Simulation summary

formula & symmetry & case & theory & remark & result \\
\hline
hexagonal IrPd$_{5}$ & P$\bar{6}$m2 & (11$\bar{2}$0) surface plane, 6.8 Å thick & PBEsol & - & density of states N(E) averaged over approximately E$_{F}$ ± 0.2 eV 1.930 states/eV per atom \\
hexagonal BaMg$_{2}$In$_{3}$ & P6$_{3}$/mmc & - & r2SCAN & - & Ba 5p PDOS per atom integrated over occupied states 6.0; band center ε_5p − E$_{F}$ of occupied Ba states -13.92 eV; In 5s PDOS per atom integrated over occupied states 1.6; band center ε_5s − E$_{F}$ of occupied In states -5.15 eV; In 5p PDOS per atom integrated over occupied states 2.7; band center ε_5p − E$_{F}$ of occupied In states -2.18 eV \\
FrAsH & C2/m & (010) surface, 11.5 Å film & HSE06 & doubtful: it includes the strain energy of another functional's geometry & surface energy σ 0.30 J m-2 \\
AgGaSe$_{2}$ (110) [I$\bar{4}$2d]/MgSiAs$_{2}$ (110) [I$\bar{4}$2d] interface & - & - & r²SCAN+rVV10 & - & W$_{sep}$ 1.34 J m-2; shortest interatomic distance across the interface 2.34 Å; dipole at the interface 0.21 eV \\